Calculations on CsFeO2 (space group Ima2, No. 46) with r2SCAN+U yield a unit cell volume (Z = 12) of 902.9 Å³.
With DFT (r2SCAN), we obtain for Li2HfTiPd2In2 (space group P-4m2) a unit cell volume of 131.4 Å³ and a number of formula units Z of 1.
With DFT (r2SCAN), we obtain for Ba3HfTi2O9 (space group P-3m1, No. 164) a unit cell volume of 199.8 Å³, a number of atoms in the cell of 15 and a volume per atom of 13.32 Å³.
With DFT-LDA, we obtain for AlGa3P2Sb2 (space group C2, No. 5) a unit cell volume of 375.5 Å³, a number of atoms in the cell of 16 and a volume per atom of 23.47 Å³.
Calculations on Sn4S5TeSe2 (space group Cm, No. 8) with SevenNet-l3i5 (machine-learned potential) yield a unit cell volume of 641.2 Å³ and a number of formula units Z of 2.
With PBE+U, we obtain for zircon-type TmVO4 a unit cell volume (Z = 4) of 319.7 Å³.
Calculations on TiSi2-type TiGe2 with DFT (PBE) yield a unit cell volume of 387.1 Å³ and a number of formula units Z of 8.
Calculations on Cu3PSeS3 (space group P21, No. 4) with r2SCAN+rVV10 yield a unit cell volume (Z = 2) of 282.9 Å³.
With DFT (r2SCAN), we obtain for RbNaBi2Ti4O12 (space group Amm2, No. 38) a unit cell volume of 527.0 Å³ and a number of formula units Z of 2.
Calculations on SiGe3N4O2 (space group P1, No. 1) with MACE-MPA-0+D3(BJ) (machine-learned potential) yield a unit cell volume of 133.6 Å³ and a number of atoms in the cell of 10.
Calculations on CaSnO3 (space group I4/mcm, No. 140) with rigid-ion Morse (force field) yield a unit cell volume (Z = 4) of 251.0 Å³.
With DFT (r2SCAN), we obtain for VGe (space group P213, No. 198) a unit cell volume of 113.5 Å³ and a number of formula units Z of 4.